{"formula": "Al₅FeTi₄", "sg": "P4/mmm, No. 123", "xc": "PBEsol+DMFT", "Sommerfeld coefficient γ [mJ/(mol K²)]": 26.91}
{"formula": "MoWO₅", "sg": "Amm2, No. 38", "case": "under an applied pressure of 2 GPa", "xc": "PBEsol+DMFT", "Sommerfeld coefficient γ [mJ/(mol K²)]": 8.785}
{"formula": "InAgCoMg", "sg": "P4̄2m, No. 111", "xc": "PBEsol+DMFT", "Sommerfeld coefficient γ [mJ/(mol K²)]": 21.448}
{"formula": "HfTiIr2Ag2Ga2", "sg": "P-4m2", "xc": "PBEsol+DMFT", "Sommerfeld coefficient γ [mJ/(mol K²)]": 13.184}
{"formula": "ZnRh₂Ba₂", "sg": "Immm, No. 71", "xc": "PBEsol+DMFT", "Sommerfeld coefficient γ [mJ/(mol K²)]": 4.470}
{"formula": "Ru₄Co₅", "sg": "I4/mmm, No. 139", "xc": "PBEsol+DMFT", "Sommerfeld coefficient γ [mJ/(mol K²)]": 56.745}
{"formula": "NbWPtAl5", "sg": "Pmm2", "xc": "PBEsol+DMFT", "Sommerfeld coefficient γ [mJ/(mol K²)]": 7.040}
{"formula": "PdSe", "sg": "R3̄m, No. 166", "case": "keeping the PtSe lattice", "xc": "PBEsol+DMFT", "Sommerfeld coefficient γ [mJ/(mol K²)]": 2.576}
{"formula": "(101) Al₃Co₂Fe surface", "sg": "P4/mmm, No. 123", "case": "10.7 Å thick layer", "xc": "PBEsol+DMFT", "Sommerfeld coefficient γ [mJ/(mol K²)]": 34.752}
{"formula": "(112̄0) InNi₂PdSb surface", "sg": "P3m1, No. 156", "case": "4.2 Å thick layer", "xc": "PBEsol+DMFT", "Sommerfeld coefficient γ [mJ/(mol K²)]": 14.865}
{"formula": "MoBr4", "sg": "C2/m", "case": "+1.6% uniaxial strain along [001]", "xc": "PBEsol+DMFT", "Sommerfeld coefficient γ [mJ/(mol K²)]": 23.785}
{"formula": "Fe₂Tb₂CSi₂", "sg": "C2/m, No. 12", "xc": "PBEsol+DMFT", "Sommerfeld coefficient γ [mJ/(mol K²)]": 9.023}